Calculated properties

Sr2Ni4GeP3 [#115] / r2SCAN meta-GGA / shear modulus 60.9 GPa / Young's modulus 154 GPa / Poisson ratio 0.26 / density 6.07 g/cm³ / hydrostatic bulk modulus 109 GPa / universal anisotropy index 0.36
Nb2Si2O8(SO4) [#9] / r2SCAN meta-GGA / electron density of states mass 8.4 m_e / effective density of conduction states at 300 K 6.1e+20 per cm³ / distance to the next conduction band 0.00 eV / hole mass 4.2 m_e / hole density of states mass 5.9 m_e / effective density of valence states at 300 K 3.6e+20 per cm³
MnNi6As [#225] / r²SCAN+rVV10 / formation energy -0.2 eV per atom
K3Ca2PdO6 [#12] / r2SCAN meta-GGA / nearest neighbours (Pd–O) 2.04 Å / nearest neighbours (Ca–O) 2.35 Å / nearest neighbours (K–O) 2.63 Å
CoInGaO4 [#160] / r²SCAN+U / bulk modulus 179 GPa
V2O5 [#14] / r²SCAN+rVV10 / formation energy -2.4 eV per atom [experimental value: V2O5 (Pmmn): formation enthalpy = -380.6 kcal/mol (298 K)]
Ca2Hg [Pnma], (112) surface / r2SCAN meta-GGA / surface energy 0.6 J/m²
AgInGeTe4 [#82], absolute temperature 600 K / r²SCAN+rVV10 / lattice thermal conductivity within one 100 nm grain (a) 0.85 W/(m K) / lattice thermal conductivity within one 100 nm grain (b) 0.85 W/(m K) / lattice thermal conductivity within one 100 nm grain (c) 0.66 W/(m K)
LaAu3In7 [#167] / r2SCAN meta-GGA / absorption of a small sphere in water (400 to 700 nm) 11 μm²/μm³ / absorption of a small sphere in water (700 to 1350 nm) 2.8 μm²/μm³
Ba deposited on Si(001) / r²SCAN with HSE06 band edges (remark: this method failed a lab check: a barrier's change between two nitrides or other such compounds on Si or Ge) / electron barrier 0.0713 eV / hole barrier 1.05 eV
In2(CN2)3 [#167], Zn(In), μ_i fixed by the host's decomposition phases / r²SCAN with HSE06 band edges (remark: further charges may be stable) / formation energy with Fermi level at valence band top (charge 0) 2.22 eV / formation energy with Fermi level at valence band top (charge -1) 3.12 eV
Sc4Bi2N [I4/mmm] / r2SCAN meta-GGA / resistivity times mean free path along worst axis 34.5 ×10⁻¹⁶ Ω m² / spin polarisation of current 7 %